DFT results

1. Li2TaNbRu2Ge2 (space group P-4m2): r²SCAN energy above hull 0.0 meV/atom, cohesive energy 5.21 eV/atom, density 9.38 g/cm³, formation energy with spin-orbit coupling -0.469 eV/atom